Calculated properties

Compound & Space group & Theory & L* & CIELAB a* & CIELAB b* & C* value in CIELAB color space \\
\hline
RhPdZnAl & P4mm & r²SCAN & 76 & -1 & 6 & 6 \\
NdRhSi2 & Cmcm & r²SCAN & 74 & -2 & 5 & 5 \\